At the r2SCAN level, Y3HfAl8 in P3m1, No. 156 shows a formation energy of -0.53 eV/atom. At the PET-OMat-S (machine-learned potential) level, Ti4CrMoPt2 in P4/mmm shows a bulk modulus of 173 GPa. According to r2SCAN, ordered In0.5Ga0.5F2 in C2/c, No. 15 has an electron mass (at 4° from the normal to the bc plane) of 0.50 m_e, an electron mass (along b) of 0.55 m_e and an electron mass (at 4° from c) of 0.58 m_e. According to r2SCAN, CaHg3 in P63/mmc, No. 194 has a mean Bader charge (Ca) of 1.43 e and a mean Bader charge (Hg) of -0.48 e. According to r²SCAN+rVV10, Cs2ZnP2Se6 in P-1, No. 2 has an electron effective mass of 0.78 m_e. According to HSE06, magnesium on the sodium site (Mg_Na) in NaBa4Sb3O12 in Im-3m, No. 229 (remark: further charges may be stable) has a transition level above valence band (+1/0) of 3.58 eV and a transition level below conduction band (+1/0) of 0.00 eV. At the r2SCAN level, YOsB2 in Pnma, No. 62 shows a permittivity at 633 nm (ε1) of 8.5 and a permittivity at 633 nm (ε2) of 19. At the r²SCAN+rVV10 level, Ti substituting for Cd in Cu2CdGeTe4 in I-42m (1 in 5) (remark: doubtful: the moment doesn't fit the electron count, so bands are partly filled on this k-mesh) shows a net spin moment of the cell of 1.25 μB and a largest spin moment on one atom of 1.151 μB.